DFT results

According to r2SCAN+rVV10, PbPmInBr$_6$ (space group P-31c, #163) has an effective hole mass parallel to the ab plane of 1.0 m_e and an effective mass of holes in the c direction of 4.8 m_e.
According to r2SCAN+U+rVV10, Cs$_3$VBr$_6$ (space group R-3c, #167) has an effective hole mass parallel to the ab plane of 10 m_e and an effective mass of holes in the c direction of 30 m_e.
At the r2SCAN+U+rVV10 level, FeZrI$_6$ (space group P-31m, #162) shows an effective hole mass parallel to the ab plane of 1.2 m_e and an effective mass of holes in the c direction of 1.5 m_e.
At the r²SCAN level, BaB$_2$O$_3$(OH)$_2$ (space group P2/c, #13) shows a hole mass along the a-axis of 0.80 m_e and an effective mass of holes in the c direction of 8.7 m_e.
At the r2SCAN+rVV10 level, AsTeS2 (space group P1) shows an effective mass of holes at 6° to the b-axis of 0.27 m_e, a hole effective mass m$_h$* at 17° from the (100) normal of 1.7 m_e and an effective hole mass along a direction tilted 17° from the c axis of 4.8 m_e.
At the r²SCAN level, RbSrTaO$_4$ (space group P2$_1$/m, #11) shows a m*$_h$,b of 1.9 m_e.
At the r2SCAN+rVV10 level, Cs$_2$NiCrSe$_4$ (space group C2/c, #15) shows a hole effective mass m$_h$* at 17° from the (100) normal of 2.9 m_e, an effective hole mass along a direction tilted 17° from the c axis of 6.0 m_e and a m*$_h$,b of 14 m_e.
At the r²SCAN level, Tl$_2$WO$_4$ (space group P-3m1, #164) shows an effective hole mass parallel to the ab plane of 3.1 m_e and an effective mass of holes in the c direction of 1.6 m_e.